Calculated properties

Task: estimate the optPBE-vdW result for AlB2-type titanium diboride (P6/mmm, #191).
Answer: unit cell volume 25.94 Å³, number of formula units Z 1 and volume per atom 8.645 Å³

Task: estimate the LDA result for ordered RbIn0.5Ga0.5Se2 (I-42m, #121).
Answer: unit cell volume 432.7 Å³ and number of atoms in the cell 16

Q: What does HSE03 give for Sn2Te (P63/mmc)?
A: The unit cell volume is 179.1 Å³ and the number of atoms in the cell is 6.

Q: What does GFN1-xTB (tight binding) give for beta-titanium?
A: The unit cell volume (2 atoms) is 35.53 Å³.

Q: What does HSE06 give for CdGaInTe4 (I-4, #82)?
A: The unit cell volume (Z = 2) is 480.9 Å³.

Task: estimate the r²SCAN result for Pt5SiSb (P4/mmm).
Answer: unit cell volume 112.9 Å³ and number of atoms in the cell 7

Q: What does PW91 give for RuPd (P4/mmm)?
A: The unit cell volume is 29.00 Å³ and the number of formula units Z is 1.

Q: What does PBEsol give for IrSbTe (Pmn21, #31)?
A: The unit cell volume is 136.8 Å³, the number of formula units Z is 2 and the volume per atom is 22.80 Å³.